Calculated properties

monoclinic Nd2GeO5 (P21/c) / DFT (r2SCAN) / average Bader volume of Nd 16.5 Å^3 / average Bader volume of Ge 8.2 Å^3 / average Bader volume of O 15.0 Å^3
orthorhombic Sc5SbSe4 (Immm) / r²SCAN+rVV10 / bulk modulus 86 GPa
monoclinic C6H18I4N2Pb (P21/c) / r²SCAN+rVV10 / hole DOS mass mdh 1.1 m_0 / effective valence band density of states (300 K) 2.9e+19 cm⁻³ / VB1–VB2 splitting 0.34 eV
tetragonal SrRu2Sb2 (I4/mmm) / DFT (r2SCAN) / L* (CIELAB colour) 74 / a* value -4 / color parameter b* 12 / CIE 1976 a,b chroma 13
Cs4Bi2CuCl12 (C2/m) / r²SCAN+rVV10 / electron effective mass m* 4.10 m_0
monoclinic Ag2CdSiTe2Se2 (C2), n-type carriers / r²SCAN+SOC (remark: The undoped crystal's own electrons and holes change the coefficient by 10 μV/K or more up to 10¹⁸ per cm³ at 900 K, and the second set's often at heavier doping and lower temperature too. Those values hang on the gap, and on giving electrons and holes the same relaxation time. r2SCAN usually makes a gap too narrow. HSE06 gives these bands a gap of 1.18 eV) / (S²σ/τ)_max at T = 300 K subject to abs(S) ≥ 100 μV/K 1.3 ×10¹⁰ W/(m K² s) / (S²σ/τ)_max at T = 600 K subject to abs(S) ≥ 100 μV/K 3.6 ×10¹⁰ W/(m K² s)
tetragonal HfNiAl2 (P4/mmm) / DFT (r2SCAN) / R at λ = 450 nm 47 % / R at λ = 550 nm 53 % / R at λ = 633 nm 53 % / R at λ = 650 nm 53 %
rhombohedral NaRuF6 (R-3) / PET-OMat-S (machine-learned potential) (remark: doubtful: it relaxed to a cell whose proportions differ from the given one's by over 8%) / softest optical mode frequency at q = 0 (negative if unstable) 49.62 1/cm
orthorhombic Ca3Ga2Ge3 (Cmcm) / DFT (r2SCAN) / Fermi-level density of states 0.37 per eV per atom
BaPtSn2 (R-3m) / GAM / softest optical mode frequency at q = 0 (negative if unstable) 48.23 1/cm
zinc-blende ZnTe / DD-RSH-CAM with spin-orbit coupling / calculated excess of the smallest direct bandgap over the fundamental bandgap at the DD-RSH-CAM level 0.00 eV
hexagonal ScZrAu2Ga2 (P-6m2) / DFT (r2SCAN) / gallium 4s occupation number per atom 1.2 / mean energy of the filled gallium 4s states measured from the Fermi level -6.97 eV / gallium 4p occupation number per atom 2.6 / mean energy of the filled gallium 4p states measured from the Fermi level -3.07 eV
monoclinic Ti6O11(OH)2 (C2/m), at T = 300 K / DFT (r2SCAN) / cubic-to-harmonic force ratio in percent at classical thermal displacements 16
monoclinic Ca3Al2As4 (C2/c), aluminum on the calcium site, site multiplicity 4, Wyckoff letter e, coordinates 0 0.1 0.25 / r²SCAN with HSE06 band edges / emission linewidth at 300 K for hole capture by the 0 charge state 0.31 eV
C12H24B2F8GdNa5O21 (R32) / r²SCAN+rVV10 / effective hole mass parallel to the ab plane 25 m_0
tetragonal ordered ZnGa0.5Al0.5 (P4/mmm) / DFT (r2SCAN) / ε1 at 633 nm -39 / imaginary part of the dielectric constant at a wavelength of 633 nm 39